Calculations on Mg<sub>4</sub>ScRh<sub>5</sub> [P4/mmm] with GGA-PBEsol yield a cell volume of 149.4 Å³, a number of atoms in the cell of 10 and a volume per atom of 14.94 Å³.